Simulation summary

According to DFT (PBEsol), SnZr₂ in No. 129 has a unit-cell volume of 133.2 Å³, a number of formula units Z of 2 and a volume per atom of 22.20 Å³.
At the PET-OMat-S (machine-learned potential) level, ordered ZnS₀.₅Se₀.₅ in No. 166 shows a unit-cell volume (hexagonal axes, 12 atoms) of 215.9 Å³.
At the vdW-DF-cx level, BiPTe in No. 156 shows a unit-cell volume of 252.6 Å³ and a number of atoms in the cell of 9.
According to r2SCAN+rVV10, CuNbSiSb in No. 3 has a unit-cell volume (80 atoms) of 1486 Å³.
According to PET-MAD-S 1.6 (machine-learned potential), Pt in Fm-3m has a unit-cell volume of 61.67 Å³ and a number of atoms in the cell of 4.
According to DFT (r2SCAN), InPt₂Mg in No. 123 has a unit-cell volume (Z = 1) of 66.00 Å³.
According to r2SCAN+rVV10, SnCs₃PSe₇ in No. 2 has a unit-cell volume (Z = 2) of 837.8 Å³ and a volume per atom of 34.91 Å³.
According to DFT (PBEsol), orthorhombic NiGe in Pnma has a unit-cell volume (Z = 4) of 104.9 Å³ and a volume per atom of 13.12 Å³.
At the DFT (r2SCAN) level, In₇Si in No. 6 shows a unit-cell volume (Z = 10) of 2103 Å³.
According to DFT (PBEsol), Ru₃MoZr₂Si₃ in No. 38 has a unit-cell volume of 268.7 Å³, a number of formula units Z of 2 and a volume per atom of 14.93 Å³.
According to PET-MAD-S 1.6 (machine-learned potential), PbGaTi₄ in No. 187 has a unit-cell volume (Z = 1) of 105.8 Å³ and a volume per atom of 17.63 Å³.
According to SevenNet-0 (machine-learned potential), KF₂H in No. 166 has a unit-cell volume (hexagonal axes) of 214.4 Å³ and a number of atoms in the cell of 12.